DFT results

According to HSE06+D3, MnO3Cl (Cmc21) (at 6 GPa) has a maximum first-shell Cl–neighbour separation r_max of 2.049 Å and a volumetric change of -26.54 %.